DFT results

[r2SCAN] monoclinic Mo1 Nb2 Ta1 Ti1 (#11): volume = 17.2 Å³/atom
[r2SCAN+SOC] tetragonal Ni1 Pd1 Sn4 (#123), in the unit cell of PdAuSn4: density of states within about 0.2 eV of the Fermi level = 0.477 states/eV per atom
[r2SCAN+D4] triclinic C7H6N4Te3 (#2): electron effective mass = 1.12 m_e
[r2SCAN] HfTaCu2Ge4 (P4mm): quadrupole coupling size (Ta) = 677 MHz, highest NQR line (Ta) = 145 MHz, field gradient Vzz (Cu) = 1.91 ×10²¹ V/m², field gradient's asymmetry (Cu) = 0.01, quadrupole coupling size (Cu) = 10.2 MHz, highest NQR line (Cu) = 5.09 MHz
[r2SCAN] monoclinic As4 Hf1 Ni3 Pd1 Ti1 Zr1 (#6): electrons per atom (filled shells, Ni 3d) = 8.9, band centre from the Fermi level (filled shells, Ni 3d) = -2.21 eV, electrons per atom (filled shells, Pd 4d) = 9.1, band centre from the Fermi level (filled shells, Pd 4d) = -3.92 eV, electrons per atom (filled shells, As 4s) = 1.6, band centre from the Fermi level (filled shells, As 4s) = -12.21 eV
[Boltzmann equation in r2SCAN+U] magnesioferrite (MgFe2O4), temperature: 300 (remark: without scattering by spins): mean lattice thermal conductivity in r2SCAN+U at 300 K = 21.6 W/(m K), lattice thermal conductivity in its worst direction at 300 K by the Boltzmann equation in r2SCAN+U = 21.61 W/(m K), ratio of the best direction's lattice thermal conductivity to the worst's at 300 K by the Boltzmann equation in r2SCAN+U = 1.00
[r2SCAN] MgNiIrZn (F-43m): states at Fermi level with spin-orbit coupling = 0.38 per eV per atom, cohesive energy with spin-orbit coupling = 3.77 eV/atom
[r2SCAN+rVV10] monoclinic C10H18O6Zn (#14): energy above hull = 114 meV/atom, cohesive energy = 4.45 eV/atom, density = 1.68 g/cm³
[r2SCAN] tetragonal Ag1 Ga2 Sc3 (#123): plasma frequency = 2.84 eV, rms Fermi velocity = 2.87 ×10⁵ m/s, resistivity times mean free path = 19.9 ×10⁻¹⁶ Ω m², lowest plasma frequency = 2.58 eV, highest plasma frequency = 2.96 eV, resistivity times mean free path along best axis = 18.5 ×10⁻¹⁶ Ω m²
[r2SCAN+rVV10] monoclinic ordered Ba0.5Sr0.5As (#8): interband onset = 0.66 eV, sunlight absorbed by an opaque piece = 68 %, daylight through a 10 nm film = 50 %, width of hyperbolic range = 0.00 eV, mean interband ε2 from 800 to 2500 nm = 2.8
[r2SCAN] rhombohedral In1 S1 Sc2 (#166): shear modulus = 46 GPa, Young's modulus = 117 GPa
[r2SCAN+U+rVV10 shifted to the HSE06 gap] trigonal Cl6 Mg1 Mn1 Sn1 (#163): onset of direct absorption at 1 per μm = 4.19 eV, calculated onset above band gap = 0.03 eV, onset of direct absorption at 10 per μm = 4.39 eV, direct absorption at 589 nm = 0.00 per μm, efficiency of an ideal solar cell 0.5 μm thick by direct absorption = 0.0 %